Al₂GeS in I-42d; HSE06; unit cell volume (Z = 4): 351.2 Å³
In₂TaTi₃C₂ in P3m1; OFR2; cell volume V (8 atoms): 119.2 Å³; volume per atom: 14.90 Å³